According to r2SCAN + spin-orbit coupling, hole transport in MgGaAlTe2Se2 (P1) has a thermopower at 600 K for a doping level of 1e+18 cm⁻³ of 710 μV K⁻¹, a thermopower at 600 K for a doping level of 1e+19 cm⁻³ of 511 μV K⁻¹, a thermopower at 600 K for a doping level of 1e+20 cm⁻³ of 316 μV K⁻¹ and a thermopower at 600 K for a doping level of 1e+21 cm⁻³ of 137 μV K⁻¹.

At the r²SCAN level, Cu2SbTe (Amm2) shows an E_f of 0.05 eV atom⁻¹.

At the HSE06 level, ScHgGaAl (Pmmm) shows a bulk modulus of 84 GPa.

According to r²SCAN, VCo2Ga3 (P4/mmm) has an E_f of -0.20 eV atom⁻¹.